DFT results

r2SCAN gives Ca6MgNi2 in Immm a V/N of 29.8 A^3/atom. r2SCAN predicts that YAgGe2 in P4/mmm has an average Y Bader charge of 1.62 e, an average Ag Bader charge of -0.32 e and an average Ge Bader charge of -0.65 e. r2SCAN gives Ba2Mg3ZnGe4 in P-4m2 a CIE L* of 72, an a* coordinate in CIELAB color space of 1, a colour coordinate b* of -9 and a CIELAB chroma of 9. r2SCAN gives Li2Sm2Ge3 in Cmcm (remark: metallic, and in good metals electrons carry most of the heat) an electronic thermal conductivity κe at 300 K estimated using the Wiedemann-Franz law of 11 W/(m K), a ratio of bulk modulus to shear modulus of 1.30, a longitudinal sound velocity of 4.68 km/s, a shear-wave speed cs of 2.89 km/s, a Debye sound velocity vD of 3.18 km/s, a T_Debye of 350 K and a κph,min of 0.79 W/(m K).